DFT results

formula & symmetry & method & remark & result \\
\hline
K$_{2}$PbO$_{3}$ & P6$_{3}$/mcm & r2SCAN & - & density 5.70 g/cm³; energy above competing phases -60 meV/atom; cohesive energy 3.58 eV/atom \\
Ca$_{3}$In$_{3}$SnBi$_{2}$ & P-62m & r2SCAN+rVV10 & elastically unstable & density 6.22 g/cm³ \\
Mg5Pd4Sn & P4/mmm & r2SCAN & - & density 6.42 g/cm³ \\
ordered Hf$_{0.5}$Zr$_{0.5}$Au$_{2}$ & P4/mmm & r2SCAN & - & density 15.77 g/cm³; energy above competing phases 0 meV/atom; cohesive energy 4.91 eV/atom; states at Fermi level 0.39 per eV per atom \\
CaCo$_{3}$SnGe & P-6m2 & PBEsol & - & density 7.190 g/cm³; mean distance to the nearest neighbour 2.513 Å; lattice constant a 5.403 Å; lattice constant c 3.729 Å; mean distance from the Co site to its 8 nearest neighbours 2.567 Å \\
In$_{2}$HfF$_{6}$ & P-3m1 & r2SCAN & - & density 4.56 g/cm³; cohesive energy 4.90 eV/atom \\
SrLaCoO$_{4}$ & Cmcm & r2SCAN+U & - & density 6.53 g/cm³ \\
HfCrSi & Pnma & LDA & - & density 9.96 g/cm³; energy above competing phases 34 meV/atom; states at Fermi level 0.58 per eV per atom \\
Ca2GeN2 & P42/mbc & r2SCAN & - & density 3.85 g/cm³; energy above competing phases -40 meV/atom; cohesive energy 4.49 eV/atom; states at Fermi level 0.06 per eV per atom \\
C$_{6}$H$_{14}$Mo$_{2}$N$_{2}$O$_{8}$S$_{4}$Zn & P2$_{1}$ & r2SCAN+rVV10 & - & density 2.53 g/cm³ \\
Cr$_{3}$CN$_{2}$ & P-62m & r2SCAN & - & density 6.77 g/cm³; cohesive energy 4.97 eV/atom; states at Fermi level 0.354 per eV per atom \\
Au4Ge & Cmmm & r2SCAN & - & density 15.4 g/cm³ \\